r2SCAN meta-GGA run on TlAgPtF6 [#149] finished: elastic stiffness c13 = 21.06 GPa, elastic stiffness c33 = 19.12 GPa, elastic stiffness c44 = 11.71 GPa, isotropic Poisson ratio (VRH) = 0.412, polycrystalline longitudinal elastic wave velocity vl = 2.278 km s⁻¹, polycrystalline transverse sound velocity = 0.881 km s⁻¹
DFT (PBEsol) run on Ag3VSSe3 [#160] finished: elastic stiffness c13 = 22.89 GPa, elastic stiffness c33 = 40.84 GPa, elastic stiffness c44 = 14.69 GPa, isotropic Poisson ratio (VRH) = 0.326, polycrystalline longitudinal elastic wave velocity vl = 2.868 km s⁻¹, polycrystalline transverse sound velocity = 1.457 km s⁻¹
DFT (PBEsol) run on YLiSe2 [P-3m1] finished: elastic stiffness c13 = 11.50 GPa, elastic stiffness c33 = 80.27 GPa, elastic stiffness c44 = 19.33 GPa, isotropic Poisson ratio (VRH) = 0.231, polycrystalline longitudinal elastic wave velocity vl = 4.102 km s⁻¹, polycrystalline transverse sound velocity = 2.426 km s⁻¹
DFT (PBEsol) run on KSr2SbO [#123] finished: elastic stiffness c13 = 15.38 GPa, elastic stiffness c33 = 98.86 GPa, elastic stiffness c44 = 27.43 GPa, isotropic Poisson ratio (VRH) = 0.205, polycrystalline longitudinal elastic wave velocity vl = 4.490 km s⁻¹, polycrystalline transverse sound velocity = 2.735 km s⁻¹
r2SCAN meta-GGA run on ordered Ga2CS0.5Se0.5 [#82] finished: elastic stiffness c13 = 81.14 GPa, elastic stiffness c33 = 165.4 GPa, elastic stiffness c44 = 91.30 GPa, isotropic Poisson ratio (VRH) = 0.244, polycrystalline longitudinal elastic wave velocity vl = 6.174 km s⁻¹, polycrystalline transverse sound velocity = 3.593 km s⁻¹
DFT (PBEsol) run on RhCu [#129] finished: elastic stiffness c13 = 181.3 GPa, elastic stiffness c33 = 244.9 GPa, elastic stiffness c44 = 130.0 GPa, isotropic Poisson ratio (VRH) = 0.311, polycrystalline longitudinal elastic wave velocity vl = 5.551 km s⁻¹, polycrystalline transverse sound velocity = 2.909 km s⁻¹
DFT (PBEsol) run on BaPdAlGa [#160] finished: elastic stiffness c13 = 27.50 GPa, elastic stiffness c33 = 74.33 GPa, elastic stiffness c44 = 14.15 GPa, directionally averaged bare plasma frequency = 4.135 eV, ħω_p,ab = 4.595 eV, product of resistivity and electron mean free path, averaged over directions = 15.32 10⁻¹⁶ Ω m²
HSE06 hybrid DFT run on Sc2RuCo [#123] finished: elastic stiffness c13 = 75.08 GPa, elastic stiffness c33 = 277.5 GPa, elastic stiffness c44 = 65.37 GPa, isotropic Poisson ratio (VRH) = 0.265, polycrystalline longitudinal elastic wave velocity vl = 6.075 km s⁻¹, polycrystalline transverse sound velocity = 3.433 km s⁻¹